formula & space group & case & method & remark & result \\
\hline
K2CuAuI6 & I4/mmm & - & r²SCAN & - & median energy of optical excitations 1.331 eV \\
hexagonal Fe₃Sn & - & single manganese impurity atom & r²SCAN & it replaces Fe & ΔH_sol at saturation 0.03 eV; volume difference relative to the pure host 1.5 Å³ per solute atom; magnetic moment m of the solute 3.4 Bohr magnetons \\
K₂S₂O₅ & P2₁/m & - & r²SCAN & - & effective electron mass at 10° to the a* axis 1.8 m_0; electron effective mass along the b axis 2.8 m_0; electron effective mass at 10° from the c axis 4.7 m_0 \\
BaMgO₂ & P4/nmm & Mg antisite on the Ba site, in the growth limit that most favours this defect & r2SCAN with HSE06 band edges & - & formation energy E_f of the defect with charge 0 for a Fermi level at the top of the valence band 1.83 eV; formation energy E_f of the defect with charge -1 for a Fermi level at the top of the valence band 6.30 eV \\
Ca₁₆AlV₁₅O₄₈ & P1̄ & - & r2SCAN+U & - & shear elastic modulus 104 GPa; Young modulus 264 GPa \\
CaAlO(BO3) & Ccc2 & O vacancy, site 8d at 0.15 0.37 0.73, in the growth that favours it most & r2SCAN with HSE06 band edges & further charges may be stable; From another starting structure this defect rearranged the whole cell, so a lower form exists, its energies are upper limits, and its levels may be wrong & E_form (EF at midgap) 1.31 eV \\
CaPaCl₆ & C2/m & - & r2SCAN+rVV10 & - & conduction-band effective mass along the [101] axis 2.3 m_0 \\
ErPt₂Si₂ & I4/mmm & - & r²SCAN & - & product of resistivity and electron mean free path along the least favourable axis 12.5 ×10⁻¹⁶ Ω m² \\
WRu₃CoSi₅ & P4mm & +2.4% equibiaxial strain in (001) & HSE & - & calculated energy gap 0.00 eV \\
delafossite PdCoO2 & R-3m & +4.5% shear strain between [1-100] and [0001] & rev-vdW-DF2 & - & density of states N(E) averaged over approximately EF ± 0.2 eV 0.185 states/eV per atom; average band velocity magnitude at EF 4.724 10⁵ m/s; E_strained − E_unstrained 3.792 meV per atom; stress in shear 2.659 GPa \\
V₃WIr₆ & P2₁/m & - & r²SCAN & - & formation energy -0.48 eV/atom \\
HoAgTe₂ & P4̄2₁m & - & r2SCAN+rVV10 and r2SCAN & - & average longitudinal optical (LO) phonon energy 18 meV \\
SrCu₂O₃ & Cmmm & [001], [010] shear strain component = +2.4% & vdW-DF & - & density of states N(E) averaged over approximately EF ± 0.2 eV 0.315 states/eV per atom \\
SrCoN & Cmcm & - & r²SCAN & - & formation energy -0.56 eV/atom \\
Ti2CuGe & P4/mmm & -0.5% biaxial strain in the (001) plane & r²SCAN & - & lattice parameter along the a axis 3.919 angstrom; unit-cell edge length c 3.811 angstrom; mass per unit volume 6.579 g/cm^3; average nearest-neighbour interatomic distance 2.733 angstrom; distance from titanium to the closest atom in its first coordination shell 2.733 angstrom; maximum first-shell bond length around titanium 2.771 angstrom \\
MoIrSi & Pnma & - & r²SCAN & - & energy width of the spin-wave spectrum 174 meV \\